Calculated properties

| formula | symmetry | system | method | average volume per atom [A^3/atom] |
|---|---|---|---|---|
| Ni₂AuSn₂ | P3m1, no. 156 | pressure: 6 GPa | mBEEF | 16 |
| SnPtO₄ | I4₁md, no. 109 | - | r2SCAN meta-GGA | 11 |
| Pt₂Rh₂CuAl₃ | Pmmm, no. 47 | periodic 1/1 multilayer | GGA-PBEsol | 14 |
| LiSb3O4Cl2 | Amm2 | +2% biaxial strain in the (100) plane | PBE0 | 17 |